Simulation summary

We ran DFT-r2SCAN on SrLaIr in P21/m and found that its real permittivity ε′ at 633 nm is 1.1 and its ε2 at 633 nm is 8.7.
We ran r2SCAN+rVV10 on PtAg2Br5 in Cmcm, orthorhombic and found that its real permittivity ε′ at 633 nm is 4.7 and its ε2 at 633 nm is 1.8.
We ran DFT-r2SCAN on AgMg4Y in Pmma, orthorhombic and found that its real permittivity ε′ at 633 nm is -16 and its ε2 at 633 nm is 19.
When In4Rh2CaBa in Amm2, orthorhombic is calculated with DFT-r2SCAN, the real permittivity ε′ at 633 nm is -1.5 and the ε2 at 633 nm is 13.